DFT results

1. P63/mmc MoS2(0001) on R-3 ZnGeO3(0001): r2SCAN+rVV10 separation work 0.478 J/m2, smallest cross-interface atomic separation 2.69 Å, potential step due to the interface dipole -0.489 eV